r²SCAN+U shifted to the HSE06 gap gives FeTiF6 (Immm) a computed absorption onset relative to the band gap of 0.10 eV, an absorption threshold for vertical transitions at α = 10 μm⁻¹ of 2.31 eV, a direct contribution to the absorption coefficient at 589 nm of 0.00 per μm and a maximum theoretical PV efficiency for a 0.5-micrometer-thick absorber (direct absorption only) of 7.5 %.

DFT (r2SCAN) predicts that Sc4GeTe3 (Cmmm) has a bulk elastic modulus of 69 GPa.

r²SCAN+rVV10 with HSE06 band edges predicts that trigonal CaSb2O6(10-11)/tetragonal Bi2O2Se(112) has a band offset VBM(CaSb2O6) − VBM(Bi2O2Se) of -2.84 eV and a band offset CBM(CaSb2O6) − CBM(Bi2O2Se) of 1.01 eV.

DFT (r2SCAN) gives a Sc2MoSi2(100) slab (P4/mbm) (6.7 Å film) an average distance from each atom to its closest neighbor of 2.565 Å, a vertical distance between the film's topmost and bottommost nuclei of 5.433 Å and a shortest interatomic distance of 2.412 Å.